According to r²SCAN+rVV10 shifted to the HSE06 gap, LiTl3Te2Se6 in C2/m has a principal index of refraction at λ = 589 nm with vibration direction 18° from c of 4.43, a RI at 589 nm (along b) of 4.83 and a refractive index at 589 nm for light polarized at 35° to a of 5.22.
According to r²SCAN+rVV10 shifted to the HSE06 gap, C10H15NO2 in P-1 has a refractive index at 589 nm in a direction 26° from the b axis of 1.57, a principal index of refraction at λ = 589 nm with vibration direction 23° from c of 1.75 and a refractive index at 589 nm for light polarized at 27° to a of 1.91.
According to r²SCAN+U+rVV10 shifted to the HSE06 gap, CrBrCl in Cm has a principal index of refraction at λ = 589 nm with vibration direction 39° from c of 1.83, a refractive index at 589 nm for light polarized at 44° to a of 1.94 and a refractive index at 589 nm in a direction 4° from the b axis of 2.00.
At the r²SCAN+rVV10 shifted to the HSE06 gap level, C16H12CdN2O8 in P2/c shows a principal index of refraction at λ = 589 nm with vibration direction 11° from c of 1.54, a refractive index at 589 nm for light polarized at 26° to a of 1.80 and a RI at 589 nm (along b) of 1.84.
At the r²SCAN shifted to the HSE06 gap level, Na2S2O3 in P21/c shows a refractive index at 589 nm for light polarized at 24° to a of 1.65, a RI at 589 nm (along b) of 1.71 and a principal index of refraction at λ = 589 nm with vibration direction 18° from c of 1.75.
According to r²SCAN shifted to the HSE06 gap, YMoN3 in Cmcm has a refractive index na at 589 nm of 3.46, a RI at 589 nm (along b) of 2.92 and a refractive index along the c axis at 589 nm of 3.34.
According to r²SCAN shifted to the HSE06 gap, Cu2ZnHfS4 in I-42m has a no(589 nm) of 2.79 and a refractive index along the c axis at 589 nm of 2.89.
According to r²SCAN+rVV10 shifted to the HSE06 gap, C18H15AlCl3P in P-1 has a principal index of refraction at λ = 589 nm with vibration direction 36° from c of 1.75, a refractive index at 589 nm for light polarized at 44° to a of 1.83 and a refractive index at 589 nm for light polarized at 46° to a of 1.88.
At the r²SCAN shifted to the HSE06 gap level, LiCuPu2O2Se2 in P-4m2 shows a no(589 nm) of 4.13 and a refractive index along the c axis at 589 nm of 3.95.
According to r²SCAN shifted to the HSE06 gap, Gd3NSe3 in Pnma has a refractive index na at 589 nm of 2.96, a RI at 589 nm (along b) of 2.96 and a refractive index along the c axis at 589 nm of 2.94.